Sn2InNi2 (Pmmn) by r2SCAN+rVV10 → conventional cell volume (Z = 2) 177.8 Å³, volume per atom 17.78 Å³
Y9In3C2 (P-3m1) by r2SCAN meta-GGA → unit cell volume (Z = 1) 354.9 Å³
Ga5La3O12 (Ia-3d) by HSE06+D3 → conventional cell volume 1979 Å³, number of atoms in the cell 160
kesterite ZnCu2GeS4 by HISS → volume of the unit cell 298.8 Å³, number of formula units Z 2